DFT results

Task: estimate the r²SCAN result for TiSi3 (P21/c).
Answer: total spin moment 0.00 μB per formula unit

Task: estimate the r²SCAN+rVV10 result for scandium dihydrogen phosphate (R3c, no. 161).
Answer: net magnetic moment 0.00 μB/formula unit